DFT results

r²SCAN gives Pt8Ag (P-31m) a ΔE_hull of 36 meV per atom, a cohesive energy Ec of 5.35 eV atom⁻¹, a total density of states (TDOS) at EF of 1.44 per eV per atom, an unrenormalized Sommerfeld coefficient γ0 of 30.51 mJ/(mol K²), a crystal density of 19.94 g/cm3 and an energy of formation including the spin-orbit interaction of 0.018 eV atom⁻¹.
r²SCAN+rVV10 gives CsCd4P3 (P4/mmm) a constant-volume heat capacity at 50 K of 92.0 J/(mol K), a constant-volume heat capacity at 100 K of 144.0 J/(mol K), a constant-volume heat capacity at 200 K of 180.0 J/(mol K), a constant-volume heat capacity at 298 K of 190.4 J/(mol K), a constant-volume heat capacity at 600 K of 196.8 J/(mol K) and a constant-volume heat capacity at 1000 K of 198.4 J/(mol K).
r²SCAN gives CuMnPtS4 (Imma) a ΔE_hull of 0.0 meV per atom, a cohesive energy Ec of 4.14 eV atom⁻¹, a total density of states (TDOS) at EF of 0.08 per eV per atom, an unrenormalized Sommerfeld coefficient γ0 of 1.33 mJ/(mol K²), a crystal density of 5.96 g/cm3 and an energy of formation including the spin-orbit interaction of -0.620 eV atom⁻¹.
PBEsol+DMFT gives WRu (Pm-3m) (lattice parameters set to TiRu values) an electronic specific-heat coefficient γ of 13.922 mJ/(mol K²).